DFT results

Calculations on ordered LaTe$_{0.5}$S$_{0.5}$ (R3m) (lattice fixed to that of Y$_2$TeS) with HISS yield a theoretical band-gap energy of 0.00 eV.

With r2SCAN, we obtain for IrCo (P$\bar{6}$m2) a zz component of the Co electric-field-gradient tensor in its principal axis system of -2.18 ×10²¹ V/m², a (V$_{xx}$ − V$_{yy}$)/V$_{zz}$ at the Co site of 0.00, an abs(C$_Q$) for Co of 22.1 MHz and a highest pure quadrupole resonance frequency of cobalt of 4.74 MHz.

Calculations on Pt$_5$Pd$_6$Rh (Immm) with r2SCAN yield a magnetic moment of 0.45 μB per atom.

Calculations on LaBO$_3$ (Pnma) with HSE06 yield a theoretical minimum direct band gap of 6.72 eV and a theoretical energy gap including spin-orbit interaction of 6.68 eV.